| formula | symmetry | method | result |
|---|---|---|---|
| ZrHf$_3$Sr$_2$Ba$_2$O$_{12}$ | P4mm | DFT (PBEsol) | volume of the conventional unit cell 283.7 Å³; number of formula units Z 1 |
| TiTaCo6 | P-6m2 | DFT (PBE) | volume of the conventional unit cell (8 atoms) 93.78 Å³ |
| LaAcCs$_2$S$_4$ | P2/m | HSE06 hybrid DFT | volume of the conventional unit cell 271.3 Å³; number of formula units Z 1 |
| GaCuS$_2$ | Pca2$_1$ | r2SCAN meta-GGA | cell volume 595.2 Å³; number of formula units Z 8 |